First-principles data

GaSi3Sn4Bi4 in Cm by PBEsol → volume of the unit cell (Z = 2) 588.1 Å³
In2Cr3O8 in C2/m by r2SCAN+rVV10 → conventional cell volume 286.5 Å³, number of atoms in the cell 26
Al4GaInP2Sb4 in Cm by PBEsol → unit cell volume 640.1 Å³, number of formula units Z 2, volume per atom 26.67 Å³
BeF2 in C2/m by r2SCAN+rVV10 → volume of the unit cell (72 atoms) 1084 Å³
PtMo2Ta3 in P4/mmm by r²SCAN → unit cell volume (6 atoms) 100.1 Å³, volume per atom 16.69 Å³
FeMnB2 in Amm2 by r²SCAN → cell volume V (8 atoms) 66.48 Å³, volume per atom 8.310 Å³
SnGeCO in P3m1 by r2SCAN+rVV10 → cell volume 60.98 Å³, number of formula units Z 1
AlPtMo3Nb3 in R3 by PBE → volume of the conventional unit cell (hexagonal axes, 24 atoms) 394.6 Å³
GaCu2La in P63/mmc by PBEsol → volume of the unit cell (8 atoms) 152.2 Å³, volume per atom 19.03 Å³
wurtzite InN in P63mc by r2SCAN+D3(BJ) → cell volume V (Z = 2) 61.69 Å³, volume per atom 15.42 Å³
PbSn5Se6 in C2/m by r²SCAN → cell volume V 661.7 Å³, number of atoms in the cell 24
AlScMg2 in P4/mmm by r2SCAN+SOC → volume of the unit cell (Z = 1) 82.10 Å³